Ti4W4Co4NiPt3 [Immm] / MACE-MPA-0 (machine-learned potential) / unit-cell volume (Z = 2) 451.1 Å³
ScRh$_{5}$Sb [P4/mmm, #123] / PBEsol+SOC / unit cell volume (Z = 1) 112.2 Å³ / volume per atom 16.02 Å³
ZrSnS3 [Pnma] / GGA-PBE / unit cell volume 509.6 Å³ / number of atoms in the cell 20
nickel germanate [Fd$\bar{3}$m, #227] / r²SCAN+U / cell volume V (56 atoms) 559.4 Å³
Sr$_{5}$Ga$_{2}$Sb [I4/mcm, #140] / r²SCAN / conventional cell volume (32 atoms) 1122 Å³
Ru$_{2}$RhAl$_{3}$ [Cmmm, #65] / r²SCAN / conventional cell volume (12 atoms) 158.6 Å³ / volume per atom 13.22 Å³
Cd$_{2}$B$_{5}$O$_{9}$I·H$_{2}$O [P1, #1] / GGA-PBEsol / unit-cell volume 211.6 Å³ / number of atoms in the cell 20
calcium cyanamide [P6$_{3}$/mmc, #194] / PET-MAD-S 1.6 (machine-learned potential) / unit cell volume (8 atoms) 117.1 Å³
Hf$_{3}$BN [P2$_{1}$/m, #11] / r²SCAN / unit-cell volume 144.2 Å³ / number of formula units Z 2
GaSn4I6Br3Cl4 [P-3] / HSE06+D3 / volume of the unit cell (Z = 2) 1355 Å³
LiAgF$_{2}$ [P6$_{3}$/mmc, #194] / r²SCAN / cell volume 87.19 Å³ / number of formula units Z 2 / volume per atom 10.90 Å³
Ba$_{2}$MgIn$_{2}$Bi$_{4}$ [C2/m, #12] / r²SCAN+rVV10 / cell volume 600.7 Å³ / number of formula units Z 2
VZr$_{3}$Ti$_{2}$N$_{6}$ [P$\bar{3}$m1, #164] / r²SCAN+SOC / unit cell volume (12 atoms) 127.7 Å³ / volume per atom 10.64 Å³
Ag$_{3}$Zr$_{3}$S$_{8}$ [R$\bar{3}$m, #166] / r²SCAN / unit cell volume (hexagonal axes) 937.4 Å³ / number of formula units Z 3
GaAl$_{2}$B$_{2}$Sb$_{5}$ [R3m, #160] / PET-MAD-S 1.6 (machine-learned potential) / unit-cell volume (hexagonal axes) 737.9 Å³ / number of formula units Z 3
Ti$_{2}$Co$_{3}$Si$_{2}$ [R3m, #160] / r²SCAN / unit cell volume (hexagonal axes, Z = 3) 263.3 Å³